According to r2SCAN+rVV10 shifted to the HSE06 gap, Tl$_{5}$IF$_{4}$ in C2/m, monoclinic has a refractive index for 589 nm light polarised parallel to the b-axis of 2.32, a refractive index for 589 nm light polarised at an angle of 11° to the a-axis of 2.45 and a principal index of refraction at λ = 589 nm with vibration direction 16° from c of 2.59.

At the r2SCAN+rVV10 with HSE06 band edges level, K$_{2}$S(110) (Fm-3m) deposited on CuInSe$_{2}$(110) (I-42d), coincidence cell 2 shows a valence band step from CuInSe$_{2}$ to K$_{2}$S of -0.735 eV and a conduction band step from CuInSe$_{2}$ to K$_{2}$S of 1.88 eV.

According to r2SCAN+rVV10, a film of Ba(110) on Ti$_{2}$N(110) has a work of separation of 1.73 J/m2, a work of adhesion (limited to the metal's work of cohesion) of 0.80 J/m2, a Young–Dupré contact angle of 0 degrees and an interlayer distance at the interface of 2.34 Å.

At the GGA-PBEsol level, GaInN2 in Pmn21 shows an atomic volume of 13.3 A^3/atom.

According to r2SCAN+rVV10 with HSE06 band edges, Br on Se's site in Rb2Se2 in P-62m (site 4h at 1/3 2/3 0.2) (remark: further charges may be stable) has a number of unpaired electrons in the 0 charge state of 1 and a number of unpaired electrons in the -1 charge state of 0.00.

At the r2SCAN+rVV10 with HSE06 band edges level, N on the S site in GaCdSbS in R3m, rhombohedral shows a transition level ε(0/−) measured from the VBM of 0.03 eV and a transition level ε(0/−) measured down from the CBM of 0.88 eV.

At the r2SCAN+U+rVV10 shifted to the HSE06 gap level, PbMnInBr5 in C2/c shows a principal index of refraction at λ = 589 nm with vibration direction 12° from c of 2.09, a refractive index for 589 nm light polarised at an angle of 11° to the a-axis of 2.14 and a refractive index for 589 nm light polarised parallel to the b-axis of 2.17.

At the r2SCAN+U level, CrMnSb$_{2}$O$_{8}$ in Cmmm, orthorhombic shows an electron m* (∥ c) of 2.2 mₑ, an effective mass of electrons along the crystallographic b axis of 8.3 mₑ and a m$_{e}$* along a of 8.7 mₑ.

According to r²SCAN, the (0001) face of Be$_{2}$MgP$_{2}$ in P-3m1, trigonal has a valence band maximum below the vacuum level of 4.77 eV.

According to r²SCAN, Ga$_{4}$In$_{7}$Sr$_{3}$ in C2/m, monoclinic has a gallium 4p occupation number per atom of 2.4 and a mean energy of the filled gallium 4p states measured from the Fermi level of -2.86 eV.

At the r2SCAN+rVV10 shifted to the HSE06 gap level, CsZnPuTe3 in No. 63 shows a refractive index n along [100] at λ = 589 nm of 3.14, a refractive index for 589 nm light polarised parallel to the b-axis of 2.50 and a refractive index n in the crystallographic c direction at λ = 589 nm of 2.94.

At the HSE06 with r2SCAN's spin-orbit shift level, HfSeS on WSeTe (remark: unreliable, as it has next to no gap) shows a calculated energy gap of WSeTe of 1.493 eV and a calculated energy gap of HfSeS of 1.411 eV.

According to r2SCAN + SOC, HfCo4As2 in P42/mnm has an orbital moment per Co atom (M ∥ c) of 0.071 μB.

According to r2SCAN+rVV10, Pu$_{2}$CdCs$_{3}$S$_{6}$ in C2/m, monoclinic has a formation energy relative to the convex hull of 20 meV/atom, a cohesive energy of the solid of 4.09 eV atom⁻¹, a D$_{calc}$ of 5.71 g/cm3 and a formation energy with SOC of -1.630 eV atom⁻¹.

At the r2SCAN+rVV10 level, the (0 1 2) face of CdRbCl$_{3}$ in Pnma, orthorhombic shows a surface energy γ of 0.40 J/m2.

According to r2SCAN+rVV10, IrSn$_{3}$S$_{8}$ in C2/m, monoclinic has an exfoliation energy normalised by in-plane area of 21.1 meV/Å², an exfoliation energy of 82 meV/atom, an exfoliation energy for a more favorable stacking order of 22.1 meV/Å² and a monolayer DOS at E$_{F}$ of 0.54 per eV per atom.